DFT results

PBE predicts that B2 CoAl (Pm-3m) (under uniaxial strain of +1.5% in the [110] direction) has a density of states within about 0.2 eV of the Fermi energy of 0.429 states/eV per atom, an E(ε) − E(0) of 2.531 meV per atom and a σ_uniaxial (tensile > 0) of 4.540 GPa.
vdW-DF-C09 predicts that D022 TiAl₃ (I4/mmm) has a density of states within about 0.2 eV of the Fermi energy of 0.440 states/eV per atom and a mean Fermi velocity ⟨vF⟩ of 4.644 10⁵ m/s.
WC gives RePt (Pmma) a density of states within about 0.2 eV of the Fermi energy of 0.878 states/eV per atom and a mean Fermi velocity ⟨vF⟩ of 3.690 10⁵ m/s.
PBE predicts that rutile-type IrO₂ has a density of states within about 0.2 eV of the Fermi energy of 0.499 states/eV per atom.
PBEsol predicts that MoPt (Pmma) has a density of states within about 0.2 eV of the Fermi energy of 0.734 states/eV per atom, a mean Fermi velocity ⟨vF⟩ of 3.749 10⁵ m/s, a G_VRH of 157.1 GPa, a VRH-averaged elastic modulus E of 402.5 GPa, a Poisson's ratio from the Hill-averaged bulk and shear moduli of 0.281 and a longitudinal acoustic velocity (polycrystalline average) of 5.636 km s⁻¹.
PBEsol gives the (11-20) face of ZnSnSb₂ (R3m) (8.9 Å slab) (remark: doubtful) a density of states within about 0.2 eV of the Fermi energy of 0.105 states/eV per atom.
rSCAN gives TiWN₂ (P-6m2) a density of states within about 0.2 eV of the Fermi energy of 0.173 states/eV per atom and a mean Fermi velocity ⟨vF⟩ of 2.569 10⁵ m/s.
PBE gives LaRhSi₃ (I4mm) a density of states within about 0.2 eV of the Fermi energy of 0.358 states/eV per atom.